HSE06+D3(BJ) predicts that Mo2VReS8 (Cm, #8) has a density of states within about 0.4 eV of the Fermi energy of 0.252 states/eV per atom. r2SCAN+SOC gives P at the Te position in MoCu3Te4 (P-43m, #215) (on 1 of 16 sublattice sites) a density of states within about 0.4 eV of the Fermi energy of 0.627 states/eV per atom.